Calculated properties

ScTi2InC in P4/mmm by GGA-PBEsol -> cell volume V 79.23 Å³, number of formula units Z 1, volume per atom 15.85 Å³
SnTiS2Se2 in P2/m by PBE+D3(BJ) -> cell volume V (6 atoms) 131.6 Å³